With r2SCAN+rVV10, we obtain for Rb2SnI2Br4 (I4/m) a K/G of 2.51, a speed of longitudinal sound waves of 2.26 km s⁻¹, a transverse wave speed cT of 1.15 km s⁻¹, an average speed of sound of 1.29 km s⁻¹, a θD of 116 K and a κL,min of 0.23 W/(m K). With r²SCAN, we obtain for Ag2AlAuF6 (C2/m, #12) a K/G of 3.17, a speed of longitudinal sound waves of 3.52 km s⁻¹, a transverse wave speed cT of 1.66 km s⁻¹, an average speed of sound of 1.87 km s⁻¹, a θD of 234 K and a κL,min of 0.67 W/(m K). Calculations on Er2WO6 (P2/c) with r²SCAN yield a K/G of 2.07, a speed of longitudinal sound waves of 5.58 km s⁻¹, a transverse wave speed cT of 3.03 km s⁻¹, an average speed of sound of 3.38 km s⁻¹, a θD of 438 K and a κL,min of 1.2 W/(m K). Calculations on IrRu3Zr4 (Pmmm, #47) with r²SCAN (remark: metallic, and in good metals electrons carry most of the heat) yield a K/G of 2.71, a speed of longitudinal sound waves of 5.33 km s⁻¹, a transverse wave speed cT of 2.65 km s⁻¹, an average speed of sound of 2.97 km s⁻¹, a θD of 342 K and a κL,min of 0.88 W/(m K). Calculations on Sr4IrGa3 (Pmm2) with r²SCAN (remark: metallic, and in good metals electrons carry most of the heat) yield a K/G of 1.79, a speed of longitudinal sound waves of 3.50 km s⁻¹, a transverse wave speed cT of 1.98 km s⁻¹, an average speed of sound of 2.20 km s⁻¹, a θD of 212 K and a κL,min of 0.43 W/(m K). Calculations on LaRuAs2 (I4/mmm) with r²SCAN (remark: metallic, and in good metals electrons carry most of the heat) yield a K/G of 1.73, a speed of longitudinal sound waves of 4.80 km s⁻¹, a transverse wave speed cT of 2.74 km s⁻¹, an average speed of sound of 3.05 km s⁻¹, a θD of 326 K and a κL,min of 0.74 W/(m K). Calculations on BBa2BrO3 (P-3m1, #164) with r²SCAN yield a K/G of 2.19, a speed of longitudinal sound waves of 4.06 km s⁻¹, a transverse wave speed cT of 2.16 km s⁻¹, an average speed of sound of 2.42 km s⁻¹, a θD of 261 K and a κL,min of 0.61 W/(m K). With r²SCAN, we obtain for YAu6Ga (C2/m) (remark: metallic, and in good metals electrons carry most of the heat) a K/G of 5.95, a speed of longitudinal sound waves of 3.09 km s⁻¹, a transverse wave speed cT of 1.15 km s⁻¹, an average speed of sound of 1.30 km s⁻¹, a θD of 147 K and a κL,min of 0.43 W/(m K). With r²SCAN, we obtain for As4HfNi4Ti2 (Pm, #6) (remark: metallic, and in good metals electrons carry most of the heat) a K/G of 2.03, a speed of longitudinal sound waves of 5.53 km s⁻¹, a transverse wave speed cT of 3.02 km s⁻¹, an average speed of sound of 3.36 km s⁻¹, a θD of 407 K and a κL,min of 1.1 W/(m K). Calculations on La12Ni6In (Im-3) with r²SCAN (remark: metallic, and in good metals electrons carry most of the heat) yield a K/G of 3.24, a speed of longitudinal sound waves of 2.96 km s⁻¹, a transverse wave speed cT of 1.38 km s⁻¹, an average speed of sound of 1.56 km s⁻¹, a θD of 152 K and a κL,min of 0.34 W/(m K). Calculations on AuNi2Zn3Zr3 (P-62m, #189) with r²SCAN (remark: metallic, and in good metals electrons carry most of the heat) yield a K/G of 2.39, a speed of longitudinal sound waves of 5.00 km s⁻¹, a transverse wave speed cT of 2.59 km s⁻¹, an average speed of sound of 2.90 km s⁻¹, a θD of 340 K and a κL,min of 0.88 W/(m K). Calculations on Cr2H6In3KO14 (R-3m, #166) with r²SCAN yield a K/G of 1.53, a speed of longitudinal sound waves of 4.56 km s⁻¹, a transverse wave speed cT of 2.69 km s⁻¹, an average speed of sound of 2.98 km s⁻¹, a θD of 388 K and a κL,min of 1.1 W/(m K).